Calculated properties

When BiCaO3 (space group #15) is calculated with DFT-r2SCAN, the modulus of rigidity is 49.2 GPa, the Young's modulus E is 130 GPa, the Poisson coefficient is 0.32, the calculated density is 6.77 g/cm³, the bulk modulus of elasticity is 120 GPa and the universal anisotropy index A^U is 0.42.
We ran PET-OMAD-S (machine-learned potential) on La2RuP (space group Amm2) (remark: doubtful: it relaxed to a cell whose proportions differ from the given one's by over 8%) and found that its wavenumber of the lowest-lying optical phonon at the Brillouin zone centre (negative if imaginary) is 51.63 cm⁻¹.
When HoHSe (space group #187) is calculated with DFT-r2SCAN, the ΔHf is -1.7 eV/atom.
We ran DFT-r2SCAN on AgYO2 (space group #166) and found that its largest ωLO among the polar modes is 647 cm⁻¹.
We ran DFT-r2SCAN on PtGeS (space group Pca21) and found that its Fröhlich polaron constant α of conduction electrons is 0.159, its e⁻ polaron binding energy is 4.8 meV, its conduction-band polaron mass is 0.25 m₀, its Fröhlich α (holes) is 0.219, its polaronic binding energy of a hole is 6.6 meV and its polaron-renormalized hole effective mass is 0.43 m₀.
When Zn2Au3Cu3Ba8 (space group #42) (100% unlike-species pairs, Fmm2 ordering) is calculated with DFT-HSE06, the theoretical VBM–CBM gap is 0.0 eV.
When Mn6CoOs2 (space group C2/m) is calculated with DFT-r2SCAN (remark: the magnetic order is undecided), the magnetization M is 0.0 μB per atom.
When Si-site In (5-fold site) in CuSrSi3 (space group #107) (sublattice concentration 1/27) is calculated with optB88-vdW (remark: doubtful: it includes the strain energy of another functional's geometry), the substitutional energy is 0.3 eV.
When O-site Cl in PbB4O7 (space group #31) (site 2a: 0 0.76 0.39) is calculated with r2SCAN with HSE06 band edges (remark: further charges may be stable), the zero-phonon line for hole capture in charge state 0 is 5.17 eV, the reorganisation energy λ for hole capture by a centre of charge 0 is 1.12 eV, the average phonon energy for hole capture in charge state 0 is 68 meV, the lower limit of the Huang-Rhys parameter for hole capture at q = 0 is 16.4, the classical energy barrier for hole capture by multiphonon emission at charge 0 is 3.68 eV and the emission peak energy for radiative hole capture in charge state 0 is 4.05 eV.
When CsBF4 (space group #62) is calculated with DFT-r2SCAN, the average on-site harmonic force constant for cesium is 34 N/m, the average on-site harmonic force constant for boron is 595 N/m and the average on-site harmonic force constant for fluorine is 214 N/m.
We ran r2SCAN+rVV10 on Na4PbGe2Te6 (space group C2) and found that its 6s-projected electron count per Pb site in the occupied bands is 2.0, its centre of gravity of the occupied Pb 6s states with respect to the top of the valence band is -7.20 eV, its 6p-projected electron count per Pb site in the occupied bands is 1.8, its 4s-projected electron count per Ge site in the occupied bands is 1.4, its centre of gravity of the occupied Ge 4s states with respect to the top of the valence band is -9.14 eV and its 4p-projected electron count per Ge site in the occupied bands is 2.5.
When Au4Ag4Sb (space group #139) is calculated with DFT-r2SCAN, the bulk modulus K is 113 GPa.